Simulation summary

* CoNi$_2$Sn$_4$ intermetallic (C2/m): r2SCAN meta-GGA λ$_{dip}$ (reflectance) 480 nm, reflectivity at the dip 47 %